Y₂ZrSi₂ (space group #127) by r2SCAN => average net Bader charge per Y atom 1.51 e, average net Bader charge per Zr atom 0.54 e, average net Bader charge per Si atom -1.78 e